Calculated properties

| formula | symmetry | theory | compression modulus [GPa] |
|---|---|---|---|
| cesium silver bismuth chloride double perovskite | Fm-3m, No. 225 | SCAN | 30 |
| triclinic Co2As2O5 | P-1, No. 2 | r2SCAN+U | 47 |
| triclinic Ag5Zn2Ga2 | P-1, No. 2 | r²SCAN | 87 |
| hexagonal BaCa2Zn6 | P6/mmm, No. 191 | r²SCAN | 38 |
| K5LaBi4Te10 | C2/m | r2SCAN+rVV10 | 30 |
| orthorhombic Tl2CeF6 | Immm, No. 71 | r²SCAN | 43 |
| cubic PtAlSi | F-43m, No. 216 | r²SCAN | 166 |
| tetragonal Zr4ZnP | P4/mcc, No. 124 | r²SCAN | 121 |
| monoclinic CH6N8O5 | P21/m, No. 11 | r2SCAN+rVV10 | 22 |
| AuCu3-type YTl3 | Pm-3m, No. 221 | GGA-PBEsol | 57 |
| orthorhombic HfTi5CuTe2 | Amm2, No. 38 | PET-OMAD-S (machine-learned potential) | 120 |
| tetragonal Y4LaAl5 | P4/mmm, No. 123 | GGA-PBEsol | 65 |
| monoclinic Li6Y(BO3)3 (LYB) | P21/c, No. 14 | r²SCAN | 84 |
| monoclinic Lu2Ti2O7 (lutetium titanate) | C2/m, No. 12 | r²SCAN | 139 |
| tetragonal Au3SnSb2 | I4/mmm, No. 139 | r²SCAN | 80 |
| tetragonal ZnCd4S4Te | I-4, No. 82 | GGA-PBEsol | 59 |